| formula | space group | theory | remark | result |
|---|---|---|---|---|
| Be2SnGeAs4 | I-4, tetragonal | DFT-r2SCAN | - | vibrational free energy at 50 K 46 meV/atom; vibrational free energy at 100 K 43 meV/atom; vibrational free energy at 200 K 28 meV/atom; vibrational free energy at 600 K -109 meV/atom; vibrational free energy at 1000 K -317 meV/atom |
| BiAlRhO6 | P-31c, trigonal | DFT-r2SCAN | - | vibrational free energy at 50 K 71 meV/atom; vibrational free energy at 100 K 70 meV/atom; vibrational free energy at 200 K 62 meV/atom; vibrational free energy at 298 K 48 meV/atom; vibrational free energy at 600 K -30 meV/atom; vibrational free energy at 1000 K -189 meV/atom |
| C6H6MnN4S2 | P2_1/c, monoclinic | r2SCAN+rVV10 | - | layer thickness between outermost atomic planes 9.85 Å; d_interlayer (bulk) 8.14 Å; minimum interlayer atom–atom distance 2.70 Å |
| MgRhB | P6222 | DFT-r2SCAN | metallic, and in good metals electrons carry most of the heat | electronic thermal conductivity LσT at 300 K (Wiedemann–Franz) 5.8 W/m-K; B/G 2.08; longitudinal elastic wave velocity (vl) 6.76 km s⁻¹; speed of sound (transverse waves) 3.66 km s⁻¹; Debye-averaged speed of sound 4.08 km s⁻¹; Debye temp. 525 K; κL,min 1.5 W/m-K |
| MgCoF5 | P21/c | r2SCAN+U shifted to the HSE06 gap | - | direct-transition absorption onset at α = 1 × 10⁴ cm⁻¹ 4.12 eV; calculated excess of the optical onset over the energy gap 0.04 eV; direct-transition absorption onset at α = 10 × 10⁴ cm⁻¹ 4.72 eV; direct optical absorption coefficient α at λ = 589 nm 0.00 per μm; photovoltaic efficiency limit of a 0.5 μm film from direct optical transitions 0.0 % |
| Hf3CoBi | P21/m | DFT-r2SCAN | - | CIELAB lightness L* 75; redness (a*) 0.00; CIELAB b* 2; C* 2 |
| CaLaPt | P4/mmm, tetragonal | DFT-r2SCAN | - | Ca 3d partial density of states at the Fermi level per eV per Ca atom 0.36; La 5d partial density of states at the Fermi level per eV per La atom 1.00; La 4f partial density of states at the Fermi level per eV per La atom 0.11; Pt 5d partial density of states at the Fermi level per eV per Pt atom 0.068 |
| Sr(ClO2)2 | Ccce, orthorhombic | r2SCAN+rVV10 | - | mh* (DOS) 5.4 m0; effective density of states at the valence band edge at 300 K 3.2e+20 cm⁻³; splitting of the top two valence bands 0.00 eV |